Computed values

Crystal & Space group & Case & Method & net magnetic moment of the vacancy supercell relative to the pristine supercell [μB] \\
\hline
CrFeY$_2$O$_6$ & P2$_1$/c, No. 14 & neutral missing O atom & r2SCAN+U & -2 \\
GaCuGeS$_4$ & I$\bar{4}$, No. 82 & neutral missing S atom & r²SCAN & 0.00 \\
weberite-type cadmium pyroantimonate & - & neutral missing O atom & HSE06 & 0.00 \\
Pb2Be8AlTaO14 & Pmc21 & neutral O vacancy & r²SCAN & 0.00 \\